{"formula": "Cs2SrCaSb2", "sg": "P-4m2", "xc": "r²SCAN+rVV10", "distance to the next valence band [eV]": 0.00}